Calculated properties

## Pt3Ge2(100) (Pnma) on top of NbP(103) (I4_1md)
r2SCAN+rVV10 results
W_sep: 3.12 J m-2
shortest nearest-neighbour distance across the interface: 2.31 angstrom
work function difference (Pt3Ge2 minus NbP): 0.09 eV

## In(110) (I4/mmm) on top of YTaO4(11-1) (P2/c)
r2SCAN+rVV10 results
remark: this method failed a lab check: work of separation
W_sep: 0.403 J m-2